Calculated properties

- Co4Rh3Ru5Mo4 in Fmm2: DFT (PBEsol) unit-cell volume 829.8 Å³, number of atoms in the cell 64
- Ga2B2P3Sb in R3m: PET-OMAD-S (machine-learned potential) conventional cell volume (hexagonal axes, 24 atoms) 413.8 Å³